{"formula": "LiSr2Pt", "sg": "Fm-3m", "case": "(210) surface", "xc": "r²SCAN", "surface formation energy [J/m^2]": 0.24}